{"formula": "Be3HgTe4", "sg": "P-43m", "xc": "PBE", "ΔH_mix relative to HgTe (F-43m) and BeTe (F-43m) [meV atom⁻¹]": 69.68}